CuPdV2 (P4/mmm, No. 123) by r²SCAN => resistivity times mean free path, ρλ (in the basal plane) 6.623 10⁻¹⁶ Ω m², resistivity times mean free path, ρλ (along c) 14.48 10⁻¹⁶ Ω m²
CuPdTa (P-6m2, No. 187), with the lattice vectors of TaNiCu by GGA-PBEsol => resistivity times mean free path, ρλ (in the basal plane) 8.869 10⁻¹⁶ Ω m², resistivity times mean free path, ρλ (along c) 5.632 10⁻¹⁶ Ω m²
PtRh2Ir (I-4m2, No. 119) by r²SCAN => resistivity times mean free path, ρλ (in the basal plane) 4.155 10⁻¹⁶ Ω m²
Zn2PdBa (R-3m, No. 166) by r²SCAN => resistivity times mean free path, ρλ (in the basal plane) 12.02 10⁻¹⁶ Ω m², resistivity times mean free path, ρλ (along c) 35.69 10⁻¹⁶ Ω m²